Simulation summary

| Crystal | Method | Remark | Result |
|---|---|---|---|
| Bi2GeTe4(0001)/SrV2O6(100) junction | r²SCAN+rVV10 | - | W_sep 0.167 J m-2; d_min (film–substrate) 2.89 Å; dipole-induced potential shift at the interface -1.47 eV |
| ScAlN2(010) [wurtzite (10-10)]/SrZrN2(10-14) junction | r²SCAN+rVV10 | - | W_sep 1.48 J m-2; d_min (film–substrate) 2.28 Å; dipole-induced potential shift at the interface 0.572 eV |
| Zr5Si3(10-10)/PrScO3(100) junction | r²SCAN+rVV10 | this method failed a lab check: work of separation | W_sep 2.34 J m-2 |
| Fm-3m ZrO2(111) on R-3m KYS2(0001) | r²SCAN+rVV10 | - | W_sep 0.216 J m-2; d_min (film–substrate) 2.88 Å; dipole-induced potential shift at the interface 1.24 eV |
| TiC(100)/Ba2CaWO6(110) junction | r²SCAN+rVV10 | this method failed a lab check: work of separation | W_sep 2.01 J m-2 |
| CdSiAs2(110)/AgAuF4(110) junction | r²SCAN+rVV10 | - | W_sep 1.82 J m-2; d_min (film–substrate) 1.60 Å; dipole-induced potential shift at the interface -0.383 eV |
| Pm-3m NdCd(110) on Pmc21 InGaN2(100) [wurtzite (11-20)] | r²SCAN+rVV10 | this method failed a lab check: work of separation | W_sep 2.58 J m-2 |
| Mg(0001)/AlN(0001)A junction | r²SCAN+rVV10 | this method failed a lab check: work of separation | W_sep 2.38 J m-2 |
| P-4m2 HgCdTe2(100) [zincblende (110)] on I-42d ZnSnP2(110) | r²SCAN+rVV10 | - | W_sep 0.66 J m-2; d_min (film–substrate) 2.48 Å; dipole-induced potential shift at the interface -0.37 eV |
| LiF(100)/LaCuOSe(102) junction | r²SCAN+rVV10 | - | W_sep 0.511 J m-2; d_min (film–substrate) 1.98 Å; dipole-induced potential shift at the interface -0.558 eV |
| Cu2ZnSnSe4(100)/KI(100) junction | r²SCAN+rVV10 | - | W_sep 0.16 J m-2; d_min (film–substrate) 3.37 Å; dipole-induced potential shift at the interface 0.14 eV |
| bilayer of TiOCl | r²SCAN+rVV10 | - | work of separation W_sep 0.224 J m-2; shear stiffness Ks 18.8 GPa/nm; interlayer distance between facing atomic planes 2.636 Å |